C24H18N6O2 [#2] was studied in r²SCAN+rVV10, where its distance to the convex hull equals 236 meV atom⁻¹, its crystal binding energy relative to isolated atoms equals 5.27 eV atom⁻¹ and its D_calc equals 1.56 g/cc.

CaSc2O4 [#227] was studied in DFT (r2SCAN), where its largest phonon frequency in the Brillouin zone equals 672 1/cm, its highest zone-center longitudinal optical phonon frequency equals 672 1/cm, its average phonon frequency equals 352 1/cm, its Debye temperature from the mean phonon frequency equals 675 K, its largest gap in the phonon spectrum equals 28 1/cm and its zero-point energy equals 65.4 meV atom⁻¹.

C22H14N2 [#14] (under 3 GPa pressure) was studied in DD-RSH-CAM, where its calculated lowest direct bandgap equals 3.329 eV.

Within r²SCAN with spin–orbit coupling, AgBiOSe [#29] is found to have a spin splitting ΔE_VB of 54 meV, a conduction-band spin splitting of 0.00 meV and a spin-splitting strength α in the conduction band of 0.15 eV Å.

In experiments on SrSc2O4 (Pnma), the density is 4.59 g/cm³. Within DFT (r2SCAN), SrSc2O4 [Fd-3m] is found to have a shear modulus G of 40.1 GPa, a Young's modulus of 110 GPa, a Poisson's ratio of 0.37, a D_calc of 4.05 g/cc, a bulk modulus −V(∂P/∂V) of 138 GPa and a universal anisotropy of 2.2.

The Mössbauer signal from 99Ru nuclei in Sc6RuIr5 [#65] was studied in DFT (r2SCAN), where its isomer shift (IS) at the Ru site relative to Ru metal equals -0.21 mm/s and its Ru quadrupole interaction eQV_zz equals -0.04 mm/s.

CdTiAl2 [P4/mmm] was studied in MACE-MPA-0 (machine-learned potential), where its bulk modulus B equals 103 GPa.

Ni8Sn2Sb [#71] was studied in DFT (r2SCAN), where its Drude plasma energy ħΩ_p equals 4.24 eV, its rms band velocity at the Fermi level equals 3.92 ×10⁵ m/s, its ρ·λ equals 11.5 ×10⁻¹⁶ Ω m², its plasma frequency along the direction where it is lowest equals 3.64 eV, its maximum Drude plasma frequency equals 5.17 eV and its ρ_0λ along the best axis equals 7.74 ×10⁻¹⁶ Ω m².

Within r²SCAN+D3(BJ), SeO2 [#135] (+1.5% [110]/[001] shear strain) is found to have a strain energy per atom of 0.097 meV atom⁻¹ and a σ_shear of 0.135 GPa.

HfPt2Ni [#139] was studied in PBEsol+DMFT, where its long-time d-shell moment in the paramagnet (maximum over sites) equals 0.196 μ_B, its highest instantaneous on-site magnetic moment of the d electrons equals 1.018 μ_B and its quasi-particle mass in units of the bare band mass equals 1.359.

the Ge2AsTe4 (20-1) surface [#12] (outermost layer Te, subsurface Ge) was studied in r²SCAN+rVV10, where its mean tensile surface stress (τ_11 + τ_22)/2 equals 0.1 N/m.

The 237Np Mössbauer spectrum of Gd3NpO4Br4 [Amm2] was studied in r²SCAN+rVV10, where its Np isomer shift δ (vs. NpAl2) equals 26 mm/s.

Within DFT (r2SCAN), Cu2CoGeS4 [#121] is found to have an elastic stiffness constant C11 of 115 GPa, an elastic stiffness constant C12 of 71.5 GPa, an elastic stiffness constant C13 of 66.5 GPa, an elastic stiffness constant C33 of 115 GPa, an elastic stiffness constant C44 of 50.3 GPa and an elastic stiffness constant C66 of 55.9 GPa.

Within r²SCAN+rVV10, amorphous Al61Hf33Ti6 oxide (remark: a learned potential made the glass) is found to have a material density of 5.724 g/cc, a Young's modulus of 153.811 GPa, an average cation coordination number of 5.240, a mean bond length ⟨d⟩ of 1.939 Å and an energy of formation ΔE_f of -3.398 eV atom⁻¹.

TiPdSn [#194] was studied in DFT (r2SCAN), where its Sn 5p orbital occupancy per atom equals 3.0 and its centroid of the occupied Sn 5p PDOS (E_F = 0) equals -3.56 eV.

Within DFT (r2SCAN), Ti4Sb [#74] is found to have a shear modulus G of 51.0 GPa, a Young's modulus of 133 GPa, a Poisson's ratio of 0.31, a D_calc of 5.95 g/cc, a bulk modulus −V(∂P/∂V) of 114 GPa and a universal anisotropy of 1.8.

Pd13Te3(111) covered by Ru(0001) was studied in r²SCAN+rVV10, where its ideal work of separation equals 3.39 J/m^2, its shortest nearest-neighbour distance across the interface equals 2.60 Å and its Φ(Ru) − Φ(Pd13Te3) equals 0.59 eV.

Within MPB, on r²SCAN with the gap of HSE06, Ba2YInTe5 [#36] is found to have a shortest wavelength with anomalous dispersion in a waveguide of 1061 nm.

Within r²SCAN+rVV10, BaSr2As2 [#164] is found to have a bulk/shear modulus ratio of 1.99, a compressional wave velocity of 3.57 km s⁻¹, a shear wave velocity of 1.96 km s⁻¹, a Debye velocity of 2.18 km s⁻¹, a θ_D of 197 K and a minimum lattice thermal conductivity of 0.38 W m-1 K-1.

Within r²SCAN+rVV10, the Co(0001)/Sc2Si2O7(111) interface is found to have an interface spacing of 1.49 Å.

Mn4GeAs3 [#221] was studied in DFT (r2SCAN), where its net magnetic moment μ equals 1.89 μB/atom.

Within WC, Hf2TaNbC4 [#65] is found to have a mean density of states in a window of roughly ±0.2 eV centred on E_F of 0.288 states/eV per atom.

the Y4CTe2 (001) surface [#12] (t_film = 21.8 Å) was studied in hybrid DFT (HSE06) (remark: doubtful: it includes the strain energy of another functional's geometry), where its surface formation energy equals 0.51 J/m^2.

Ba4AgCuO6 [#63] was studied in r²SCAN+U, where its EFG tensor eigenvalue V_zz for Ag equals -18.7 ×10²¹ V/m², its EFG asymmetry parameter η at the Ag site equals 0.11, its EFG tensor eigenvalue V_zz for Cu equals -6.39 ×10²¹ V/m², its EFG asymmetry parameter η at the Cu site equals 0.41, its absolute value of the nuclear quadrupole coupling constant of copper equals 34.0 MHz and its highest Cu NQR frequency equals 17.5 MHz.